{"compound": "zinc beryllium sulfide (Zn₃BeS₄)", "space_group": "R3m", "method": "strained cells' levels (r2SCAN, without spin-orbit coupling)", "conduction-band deformation potential [eV]": 6.8}
{"compound": "calcium zinc antimonide (Ca₃Zn₃Sb₄)", "space_group": "I-43d", "system": "temperature: 300, bands: hse06, carriers: electrons, doping: 19", "method": "strained cells' levels (r2SCAN, without spin-orbit coupling)", "conduction-band deformation potential [eV]": 1.1}
{"compound": "Ag2Al2Te3S", "space_group": "C2", "method": "strained cells' levels (r2SCAN, without spin-orbit coupling)", "conduction-band deformation potential [eV]": 4.4}
{"compound": "MgZnAsI", "space_group": "P-3m1", "system": "temperature: 900, bands: hse06, carriers: electrons, doping: 19", "method": "strained cells' levels (r2SCAN, without spin-orbit coupling)", "conduction-band deformation potential [eV]": 3.1}